First-principles data

DFT (r2SCAN) predicts that BaNpO4(OH)·H2O [No. 2] has a bulk modulus B of 48 GPa.
r²SCAN+rVV10 gives C6H6KLiO7 [No. 2] a C44 of 18.4 GPa, a C55 of 6.7 GPa, a C66 of 34.9 GPa, a C14 of -4.3 GPa, a C15 of 0.4 GPa and a C16 of -34.3 GPa.
HSE06+D3 gives a 2D sheet of diindium pentatelluride [No. 12] (1-layer-thick film) a theoretical E_g of 1.83 eV.
MVS predicts that Pt5O8 [No. 216] (remark: doubtful: the gap is so narrow that the bands may be inverted) has a conduction-band effective mass of 1.18 mₑ.
hybrid DFT (HSE06) gives a Mg vacancy defect (v_Mg) in Mg2Si2As3P [No. 5] (remark: further charges may be stable) a double acceptor level (-1/-2) above E_v of 0.83 eV and a double acceptor level (-1/-2) below E_c of 1.01 eV.
DFT-PBEsol predicts that Ba3Au2Zn2P4 [No. 164] ((0001) biaxial strain, ε = -1%) (remark: doubtful) has a strain-induced change in total energy of 2.082 meV/atom.
DFT (r2SCAN) gives CaPdAgAu [No. 119] a Fermi-level DOS including spin-orbit effects of 0.25 per eV per atom.
r²SCAN+rVV10 predicts that a-As8Te84Se8 (at.%) (remark: a learned potential made the glass; this method failed its lab check; its conductivities tend to be low) has a 100 K thermal conductivity by the Allen-Feldman (AF) method of 0.138 W/mK, a 150 K thermal conductivity by the Allen-Feldman (AF) method of 0.143 W/mK, a 200 K thermal conductivity by the Allen-Feldman (AF) method of 0.144 W/mK, a 250 K thermal conductivity by the Allen-Feldman (AF) method of 0.145 W/mK, a 400 K thermal conductivity by the Allen-Feldman (AF) method of 0.146 W/mK and a 500 K thermal conductivity by the Allen-Feldman (AF) method of 0.146 W/mK.
DFT (r2SCAN) gives CoPd2S4 [No. 74] a colour parameter L* of 76, a CIELAB red-green coordinate a* of -2, a CIELAB yellow-blue coordinate b* of 5 and a C* value in CIELAB color space of 6.
PBE0 predicts that a Ga–Ti defect pair (Ga_Al–Ti_Al) in corundum (alumina) has a donor level (+1/0) above E_v of 4.46 eV, an acceptor level (0/-1) above E_v of 6.64 eV and a transition level (-1/-3) above E_v of 8.18 eV.
DFT (r2SCAN) gives BaRh2Cu [No. 166] a real part of the dielectric constant at a wavelength of 633 nm of 3.6 and an ε″(633 nm) of 17.
r²SCAN+rVV10 predicts that C7H5ONS [No. 4] has a C11 of 13.7 GPa, a C12 of 7.2 GPa, a C13 of 12.2 GPa, a C22 of 29.6 GPa, a C23 of 5.2 GPa and a C33 of 23.6 GPa.